Computed values

Within rVV10, PtSeTe [No. 156] is found to have a volume of the conventional unit cell of 71.84 Å³ and a number of formula units Z of 1.

Within SevenNet-l3i5 (machine-learned potential), Cs2NiBr5 [I4mm] is found to have a volume of the conventional unit cell (Z = 2) of 626.0 Å³.

KMnO2 [No. 12] was studied in r2SCAN+U, where its volume of the conventional unit cell equals 104.8 Å³, its number of atoms in the cell equals 8 and its volume per atom equals 13.10 Å³.

AuPt2 [No. 139] was studied in PBEsol, where its volume of the conventional unit cell (Z = 2) equals 93.92 Å³ and its volume per atom equals 15.65 Å³.

MgGa2SnN4 [Fmm2] was studied in PBEsol, where its volume of the conventional unit cell equals 402.2 Å³, its number of formula units Z equals 4 and its volume per atom equals 12.57 Å³.

BaPbHf2O6 [P4/mmm] was studied in SevenNet-l3i5 (machine-learned potential), where its volume of the conventional unit cell (Z = 1) equals 146.1 Å³.

Within HSE06+D3, SSiTe [No. 14] is found to have a volume of the conventional unit cell of 324.7 Å³ and a number of formula units Z of 4.

Ba5Cd4O15Zn6 [No. 12] was studied in LDA, where its volume of the conventional unit cell equals 821.4 Å³ and its number of formula units Z equals 2.